crystal & symmetry & functional & result \\
\hline
Bi$_{2}$SrS$_{6}$ & P-31m, trigonal & DFT-HSE06 & unit cell volume 251.8 Å³; number of formula units Z 1; volume per atom 27.98 Å³ \\
face-centered cubic Au & - & SCAN & volume of the conventional unit cell (4 atoms) 69.69 Å³ \\
HfZrO4 & P4/nbm & SevenNet-0 (machine-learned potential) & unit-cell volume (12 atoms) 135.4 Å³; volume per atom 11.28 Å³ \\
La2Ni4SnSb3 & P-4m2 & DFT-r2SCAN & cell volume (Z = 1) 201.4 Å³; volume per atom 20.14 Å³ \\
SnIn$_{4}$Ca$_{3}$ & Cmcm, orthorhombic & r²SCAN+rVV10 & cell volume V (Z = 4) 888.6 Å³ \\
Ni$_{2}$Ba$_{4}$O$_{7}$ & C2/m, monoclinic & DFT-r2SCAN & unit cell volume (Z = 4) 829.4 Å³ \\
AlGa$_{2}$N$_{3}$ & Cc, monoclinic & MACE-MPA-0 (machine-learned potential) & conventional cell volume (Z = 4) 271.9 Å³ \\
monoclinic NdPO$_{4}$ & - & revPBE+D3 & cell volume 296.4 Å³; number of formula units Z 4 \\